{"formula": "Pt6Si5", "sg": "P21/m, #11", "xc": "DFT (PBEsol)", "electron–phonon coupling constant λ": 0.31, "relative contribution of the three lowest phonon branches to λ [%]": 39, "superconducting critical temperature Tc [K]": 0.00, "Tc (anisotropic) [K]": 0.00, "γ (with electron-phonon mass enhancement) [mJ/(K² mol of formula units)]": 4.3, "D(EF) including both spins [per eV per atom]": 0.13}
{"formula": "rock-salt MgSe", "sg": "Fm-3m", "case": "Zn on Mg's site, in the growth that favours it most", "xc": "r2SCAN with HSE06 band edges", "midgap formation energy [eV]": 0.77}
{"formula": "ordered Pd2Al1.5Ga1.5", "sg": "Pm, #6", "case": "ordered Pm structure with 50% unlike-atom pairs", "xc": "r2SCAN meta-GGA", "mean density of states in a window of roughly ±0.4 eV centred on EF [states/eV per atom]": 0.242, "energy difference ΔE with respect to the P2/c ordered configuration [meV atom⁻¹]": 1.815}
{"formula": "Chevrel-phase TbMo6S8", "case": "(10-11) surface, terminated by half a plane of Tb, with S beneath", "xc": "r2SCAN meta-GGA", "azimuthally averaged tensile surface stress [N/m]": -2.3}
{"formula": "Ba3ScBi3", "sg": "Cmce, #64", "xc": "HSEsol", "calculated direct gap Eg^dir [eV]": 1.19, "crystal density [g/cm³]": 6.22, "ΔE vs. competing phases [meV atom⁻¹]": 12}
{"formula": "Ni3Pt4Zn", "sg": "I4/mmm", "xc": "r2SCAN meta-GGA", "net magnetic moment μ [Bohr magnetons per atom]": 0.47}
{"formula": "CaAg2HfF8", "sg": "Pmmm", "xc": "r2SCAN meta-GGA", "energy above the convex hull [meV atom⁻¹]": 66, "energy of cohesion [eV per atom]": 4.87, "crystal density [g/cm³]": 5.87, "SOC-corrected formation energy [eV per atom]": -3.102}
{"formula": "B1 hafnium monocarbide", "case": "+1.5% [110] uniaxial strain", "xc": "r2SCAN meta-GGA", "lowest optical phonon frequency at Γ (imaginary shown as negative) [1/cm]": 397.9, "electron-phonon interaction constant lambda": 0.201, "electron MFP at 300 K [nm]": 22.31}
{"formula": "CuCd2AlTe4", "sg": "I-42m, #121", "xc": "HSE06+D3", "calculated direct gap Eg^dir [eV]": 2.03, "crystal density [g/cm³]": 5.77, "ΔE vs. competing phases [meV atom⁻¹]": 14}
{"formula": "vertical In2Se3-tet/TeO2 heterostructure of monolayers", "xc": "r2SCAN+rVV10", "interlayer adhesion energy [meV Å⁻²]": 13.11, "interface spacing [Å]": 3.156, "interface dipole [eV]": 0.024}
{"formula": "Li4WO5", "sg": "P-1, #2", "xc": "r2SCAN meta-GGA", "electron band mass [m_0]": 3.40}
{"formula": "ordered FeTe0.25Se0.75", "sg": "Amm2, #38", "xc": "r2SCAN+rVV10", "average Bader charge of Fe [e]": 0.70, "average Bader charge of Te [e]": -0.48, "average Bader charge of Se [e]": -0.78}